Crystal; Symmetry; Case; Method; Remark; Result
Nd4S3Br6; C2/c, No. 15; -; r²SCAN+rVV10 shifted to the HSE06 gap; -; "long-wavelength refractive index 2.23; ε∞ 4.96; RI at 589 nm 2.32; long-wavelength Δn 0.075; Δn at 589 nm 0.090; reciprocal dispersive power 19"
Pt5SnSb; P4/mmm, No. 123; -; vdW-DF3-opt1; -; density of states N(E) averaged over approximately EF ± 0.2 eV 0.444 states/eV per atom
SrPtSn; Pnma, No. 62; -; r²SCAN+rVV10; -; "density ρ 9.23 g/cm³; energy relative to the most stable decomposition products -44 meV per atom; cohesive energy per atom 4.75 eV atom⁻¹; electronic DOS g(EF) 0.39 per eV per atom"
NH4Ga(NH3)F4; C2/m, No. 12; -; r²SCAN + spin-orbit coupling; -; r2SCAN band gap with spin-orbit coupling 6.07 eV
wolframite-type ZnWO4; -; -; r2SCAN; -; lowest zone-centre optic mode frequency (negative when imaginary) 87.19 cm^-1
CsRb2NaGe2Si2; Pnma, No. 62; -; r2SCAN; -; mean atomic volume 35.2 Å³/atom
Cs2LiAlH6; P-3m1, No. 164; -; r2SCAN; -; "EFG asymmetry (Al) 0.00; abs(CQ) for Al 2.54 MHz; maximum aluminum nuclear quadrupole resonance (NQR) frequency 0.763 MHz; Vzz at the H nucleus 0.48 ×10²¹ V/m²; EFG asymmetry (H) 0.33; abs(CQ) for H 0.033 MHz"
CsZn2AsH2; Cmcm, No. 63; -; r2SCAN; -; "electron effective mass along the c axis 0.20 m₀; conduction-band effective mass along a 2.2 m₀; b-axis electron effective mass 17 m₀"
ordered Mg0.5Cd0.5Te; P3m1, No. 156; vacancy on the Te sublattice (VTe), Wyckoff position 1a (0, 0, 0.63); DD-RSH-CAM; further charges may be stable; "(0/2+) charge transition level above the VBM 1.41 eV; (0/2+) charge transition level below the CBM 1.38 eV; (2-/0) charge transition level above the VBM 2.46 eV; (2-/0) charge transition level below the CBM 0.33 eV"
ScAlO3; Pm-3m, No. 221; -; mBJ; -; computed VBM–CBM gap 2.16 eV
AgPtO2; P2/m, No. 10; at T = 300 K; r2SCAN; -; "wavenumber below which vibrational modes carry 50% of the heat current 148 cm^-1; wavenumber below which vibrational modes carry 90% of the heat current 259 cm^-1"
BaPdSiGe2; I4mm; -; LDA; -; formation energy from the elements -0.62 eV atom⁻¹
TaFeAs; Pnma, No. 62; substitutional vanadium impurity at the Ta site, 1 of 8 replaced; PET-OMat-S (machine-learned potential); -; substitution energy E_sub 0.10 eV
Rb2TcF6; P-3m1; -; r2SCAN; -; TCW -4.6 K
TaNiP8; P-31c, No. 163; -; r2SCAN; -; "Drude plasma frequency 2.88 eV; rms Fermi velocity ⟨v_F²⟩^(1/2) 3.50 ×10⁵ m/s; product of resistivity and mean free path 23.1 ×10⁻¹⁶ Ω m²; minimum plasma frequency 2.83 eV; maximum plasma frequency 2.98 eV; figure of merit ρλ along the optimal transport axis 20.0 ×10⁻¹⁶ Ω m²"
BaRu2Ge2; Fddd, No. 70; -; r²SCAN + spin-orbit coupling; The undoped crystal's own electrons and holes change the coefficient by 10 μV/K or more up to 10²¹ per cm³ at 300 K, up to 10²¹ at 600 K and up to 10²¹ at 900 K, and the second set's often at heavier doping and lower temperature too. Those values hang on the overlap, and on giving electrons and holes the same relaxation time. HSE06 gives these bands no gap; "S (undoped, τ ∝ 1/DOS, 300 K) -5 μV/K; S (undoped, τ ∝ 1/DOS, 600 K) -9 μV/K; S (undoped, τ ∝ 1/DOS, 900 K) -6 μV/K"